When NiVO5As (C2/c, no. 15) is calculated with r2SCAN+U, the unit cell volume (32 atoms) is 373.8 Å³. When VMnHf6N2 (Amm2, no. 38) is calculated with DFT-r2SCAN, the unit cell volume (20 atoms) is 332.0 Å³ and the volume per atom is 16.60 Å³. When Mg6S5Se (P-3m1, no. 164) is calculated with DFT-PBEsol, the unit cell volume (Z = 1) is 214.2 Å³. When SnLi2RbCsSe4 (P2, no. 3) is calculated with DFT-PBEsol, the unit cell volume is 269.4 Å³, the number of atoms in the cell is 9 and the volume per atom is 29.93 Å³. We ran DFT-r2SCAN on Cd4Mg2S4TeSe (Cm, no. 8) and found that its unit cell volume is 638.7 Å³, its number of atoms in the cell is 24 and its volume per atom is 26.61 Å³. We ran DFT-PBE on GdCs5O3Te (Cm, no. 8) and found that its unit cell volume is 774.2 Å³, its number of atoms in the cell is 20 and its volume per atom is 38.71 Å³. We ran DFT-HSE06 on La2AsN (P4/mmm, no. 123) and found that its unit cell volume (4 atoms) is 97.94 Å³. When Mo3CoNi2Si3 (Imm2) is calculated with DFT-PBEsol, the unit cell volume (Z = 2) is 253.7 Å³.